DFT results

[r²SCAN] Cu-Zn-Ga compound Cu4Zn5Ga in No. 12: plasma frequency = 6.99 eV, rms Fermi velocity = 10.0 ×10⁵ m/s, resistivity times mean free path = 10.7 ×10⁻¹⁶ Ω m², lowest plasma frequency = 5.75 eV, highest plasma frequency = 7.88 eV, resistivity times mean free path along best axis = 8.88 ×10⁻¹⁶ Ω m²
[r²SCAN] Fe-Rh-Pd compound Fe6RhPd12 in No. 148: plasma frequency = 4.59 eV, rms Fermi velocity = 4.20 ×10⁵ m/s, resistivity times mean free path = 14.4 ×10⁻¹⁶ Ω m², lowest plasma frequency = 4.38 eV, highest plasma frequency = 4.97 eV, resistivity times mean free path along best axis = 11.6 ×10⁻¹⁶ Ω m²